Computed values

Compound  Space group  Method  E$_f$ [eV/atom]
C$_{12}$H$_{13}$NO$_4$  P$\bar{1}$  r²SCAN+rVV10  -0.30